DFT results

According to r²SCAN, YPtGe (Cmc21) has a unit cell volume of 473.5 Å³ and a number of atoms in the cell of 24.